Calculated properties

| Crystal | Space group | System | Method | Thermopower S with 1e+18 carriers/cm³ at 900 K [uV/K] | Thermopower S with 1e+19 carriers/cm³ at 900 K [uV/K] | Thermopower S with 1e+20 carriers/cm³ at 900 K [uV/K] | Thermopower S with 1e+21 carriers/cm³ at 900 K [uV/K] |
|---|---|---|---|---|---|---|---|
| Li3AlH6 | R-3 | electrons | r2SCAN with spin–orbit coupling | -785 | -587 | -388 | -193 |